DFT results

[r2SCAN] rhombohedral CrTa₃ZrN₅ (space group No. 160): cell volume V (hexagonal axes) = 319.2 Å³, number of atoms in the cell = 30
[r2SCAN] tetragonal SnRuY₂C (space group No. 123): cell volume V = 98.90 Å³, number of formula units Z = 1
[r2SCAN] cubic WTi₇N₈ (space group No. 225): cell volume V = 610.6 Å³, number of atoms in the cell = 64, volume per atom = 9.540 Å³
[HSE06] monoclinic Ta₂Pb₂O₇ (space group No. 12): cell volume V (Z = 2) = 401.1 Å³
[r²SCAN+D4] skippenite (Bi₂Se₂Te) (space group No. 166): cell volume V (hexagonal axes, Z = 3) = 467.0 Å³
[r2SCAN] orthorhombic PtIrMo₄Nb₂ (space group No. 47): cell volume V = 127.7 Å³, number of formula units Z = 1, volume per atom = 15.96 Å³
[SCAN+rVV10] rhombohedral GaHf₂C (space group No. 166): cell volume V (hexagonal axes) = 188.2 Å³, number of formula units Z = 3
[MACE-MPA-0 (machine-learned potential)] orthorhombic GaInNSb (space group No. 25) (remark: doubtful: it relaxed to a cell whose proportions differ from the given one's by over 8%): cell volume V = 86.01 Å³, number of formula units Z = 1
[rev-vdW-DF2] monoclinic Ir₂I₅Br (space group No. 8): cell volume V = 527.2 Å³, number of formula units Z = 2
[r²SCAN+rVV10] monoclinic PaAg₂Tl₃Se₆ (space group No. 12): cell volume V = 636.2 Å³, number of atoms in the cell = 24
[GFN1-xTB (tight binding)] tetragonal Ga₅PAs₄ (space group No. 82): cell volume V = 473.8 Å³, number of formula units Z = 2
[r2SCAN] tetragonal AlMn₂MgGe₂ (space group No. 129): cell volume V = 196.8 Å³, number of atoms in the cell = 12
[r2SCAN] cubic InAu₄Sr (space group No. 216): cell volume V (Z = 4) = 511.7 Å³
[PET-MAD-S 1.6 (machine-learned potential)] tetragonal Al₂GaN₃ (space group No. 119): cell volume V (12 atoms) = 129.0 Å³
[r2SCAN] Sc6HfTa2C6N3 (space group P-3m1): cell volume V = 212.2 Å³, number of formula units Z = 1
[r2SCAN] cubic PtCoCa₈ (space group No. 225): cell volume V = 1398 Å³, number of formula units Z = 4